Calculations on tetragonal Cu2ThO4 (space group I41/a, no. 88) with HSE06 yield a calculated smallest direct gap of 3.40 eV and a bandgap calculated with spin–orbit coupling (SOC) of 3.36 eV.